Simulation summary

Within r2SCAN meta-GGA, Mg5 Sn6 Y1 in C2/m is found to have an Y 4d PDOS at EF (states/eV/Y atom) of 0.99, a Sn 5s PDOS at EF (states/eV/Sn atom) of 0.058 and a Sn 5p PDOS at EF (states/eV/Sn atom) of 0.40.
Au1 Bi1 Ni1 in F-43m was studied in r2SCAN meta-GGA, where its Ni 3d PDOS at EF (states/eV/Ni atom) equals 0.54, its Au 5d PDOS at EF (states/eV/Au atom) equals 0.11, its Bi 6s PDOS at EF (states/eV/Bi atom) equals 0.023 and its Bi 6p PDOS at EF (states/eV/Bi atom) equals 0.44.
Within r2SCAN meta-GGA, Cu11 Ga3 in Amm2 is found to have a Cu 3d PDOS at EF (states/eV/Cu atom) of 0.11, a Ga 4s PDOS at EF (states/eV/Ga atom) of 0.11 and a Ga 4p PDOS at EF (states/eV/Ga atom) of 0.45.
Within r2SCAN meta-GGA, Ag1 Cu2 S4 Ti1 in I-42m is found to have an Ag 4d PDOS at EF (states/eV/Ag atom) of 0.41, a Cu 3d PDOS at EF (states/eV/Cu atom) of 0.97, a Ti 3d PDOS at EF (states/eV/Ti atom) of 0.43 and a S 3p PDOS at EF (states/eV/S atom) of 0.73.
Al1 Sr1 in P6_3/mmc was studied in r2SCAN+rVV10, where its Sr 4d PDOS at EF (states/eV/Sr atom) equals 0.43 and its Al 3p PDOS at EF (states/eV/Al atom) equals 0.24.
Within r2SCAN meta-GGA, Ir1 Ni1 Ru4 in Amm2 is found to have a Ni 3d PDOS at EF (states/eV/Ni atom) of 0.77, a Ru 4d PDOS at EF (states/eV/Ru atom) of 0.81 and an Ir 5d PDOS at EF (states/eV/Ir atom) of 0.61.
Ag1 Mg1 in Pnma was studied in r2SCAN meta-GGA, where its Ag 4d PDOS at EF (states/eV/Ag atom) equals 0.028.
Al1 Ga2 Ge2 Ru1 Sc3 in Amm2 was studied in r2SCAN meta-GGA, where its Sc 3d PDOS at EF (states/eV/Sc atom) equals 0.42, its Ru 4d PDOS at EF (states/eV/Ru atom) equals 0.21, its Ga 4s PDOS at EF (states/eV/Ga atom) equals 0.016, its Ga 4p PDOS at EF (states/eV/Ga atom) equals 0.11, its Al 3p PDOS at EF (states/eV/Al atom) equals 0.095 and its Ge 4s PDOS at EF (states/eV/Ge atom) equals 0.004.
Sc2Hf2Co3 in R-3m was studied in r2SCAN meta-GGA, where its Sc 3d PDOS at EF (states/eV/Sc atom) equals 0.35, its Hf 5d PDOS at EF (states/eV/Hf atom) equals 0.53 and its Co 3d PDOS at EF (states/eV/Co atom) equals 0.24.
Co1 Ni1 Pd14 in Amm2 was studied in r2SCAN meta-GGA, where its Co 3d PDOS at EF (states/eV/Co atom) equals 0.84, its Ni 3d PDOS at EF (states/eV/Ni atom) equals 0.94 and its Pd 4d PDOS at EF (states/eV/Pd atom) equals 0.99.
BaNi4Ga6 in P-6m2 was studied in r2SCAN meta-GGA, where its Ba 5d PDOS at EF (states/eV/Ba atom) equals 0.28, its Ni 3d PDOS at EF (states/eV/Ni atom) equals 0.45, its Ga 4s PDOS at EF (states/eV/Ga atom) equals 0.050 and its Ga 4p PDOS at EF (states/eV/Ga atom) equals 0.21.
Within r2SCAN meta-GGA, Co3 Si7 Y3 in Amm2 is found to have an Y 4d PDOS at EF (states/eV/Y atom) of 0.47, a Co 3d PDOS at EF (states/eV/Co atom) of 0.68 and a Si 3p PDOS at EF (states/eV/Si atom) of 0.21.
Within r2SCAN meta-GGA, ordered LaIn0.5Ga1.5 in Fmmm is found to have a La 5d PDOS at EF (states/eV/La atom) of 0.87, a La 4f PDOS at EF (states/eV/La atom) of 0.061, an In 5s PDOS at EF (states/eV/In atom) of 0.010, an In 5p PDOS at EF (states/eV/In atom) of 0.19, a Ga 4s PDOS at EF (states/eV/Ga atom) of 0.009 and a Ga 4p PDOS at EF (states/eV/Ga atom) of 0.20.
Within r2SCAN meta-GGA, Ba1 Ga1 Sr1 in C2/m is found to have a Ba 5d PDOS at EF (states/eV/Ba atom) of 0.64, a Sr 4d PDOS at EF (states/eV/Sr atom) of 0.48, a Ga 4s PDOS at EF (states/eV/Ga atom) of 0.044 and a Ga 4p PDOS at EF (states/eV/Ga atom) of 0.65.
NiCuZn4 in C2/m was studied in r2SCAN meta-GGA, where its Ni 3d PDOS at EF (states/eV/Ni atom) equals 0.50, its Cu 3d PDOS at EF (states/eV/Cu atom) equals 0.057 and its Zn 3d PDOS at EF (states/eV/Zn atom) equals 0.006.
Within r2SCAN meta-GGA, Ca1 Mg1 Sn5 in Cmmm is found to have a Ca 3d PDOS at EF (states/eV/Ca atom) of 0.33, a Sn 5s PDOS at EF (states/eV/Sn atom) of 0.080 and a Sn 5p PDOS at EF (states/eV/Sn atom) of 0.43.